First-principles data

1. Au4PtLa [R3m]: r2SCAN N(EF) 0.55 per eV per atom
2. SrCd2 [Imma]: r2SCAN N(EF) 0.59 per eV per atom
3. CaAu8Al2 [C2/m]: r2SCAN N(EF) 0.26 per eV per atom
4. Co8ZrY3 [R3m]: r2SCAN N(EF) 0.95 per eV per atom
5. FeLa3Sb [Pm-3m]: r2SCAN+rVV10 N(EF) 0.70 per eV per atom
6. MnCo2PtN [P4/mmm]: r2SCAN N(EF) 0.52 per eV per atom
7. Sr6Au5Bi [Cmmm]: r2SCAN N(EF) 0.55 per eV per atom
8. TbNi4P2 [P42/mnm]: r2SCAN N(EF) 0.73 per eV per atom